{"compound": "amorphous indium-gallium-zinc-oxygen (14.3 at.% In, 14.3 at.% Ga, 14.3 at.% Zn and 57.1 at.% O)", "system": "Pd substitutional on In (Pd_In)", "method": "HSE06 hybrid DFT", "remark": "this method missed its lab check; a learned potential made the glass", "σ of the vertical level E − EV over sites, q = +1 → 0 [eV]": 0.44, "σ of the vertical level E − EV over sites, q = -1 → 0 [eV]": 0.24, "σ of the vertical level E − EV over sites, q = -2 → -1 [eV]": 0.65, "σ of the vertical level E − EV over sites, q = -3 → -2 [eV]": 0.26}